DFT results

r2SCAN predicts that CaAuZn2 (Cmcm) has a volume of 19 Å³ per atom.